formula, space group, system, method, remark, result
Zr₂Ni₂P₃, C2/m, -, DFT-r2SCAN, -, shear modulus μ 81.0 GPa; modulus of elasticity in tension 208 GPa; Poisson's ratio 0.28; calculated density 6.19 g/cm^3; B 160 GPa; A_U 0.67
Mo₂N(001)/CuAlTe₂(001) interface, -, -, r2SCAN+rVV10 with HSE06 band edges, this method failed a lab check: a barrier's change between two metals on one substrate, E_c − E_F at the interface 1.86 eV; E_F − E_v at the interface 0.25 eV
ordered SnSe₀.₇₅S₀.₂₅, Pm, "(101̄) surface, outermost layer Sn, subsurface Sn and Se", r2SCAN+rVV10, -, mean E_surf 0.38 J/m2; average isotropic surface stress (positive = tensile) 0.7 N/m
Zr₄Os₂C, Fd3̄m, -, DFT-r2SCAN, -, plasma energy ħω_p 1.97 eV; root mean square (RMS) electron velocity on the Fermi surface 2.06 ×10⁵ m/s; ρλ 28.7 ×10⁻¹⁶ Ω m²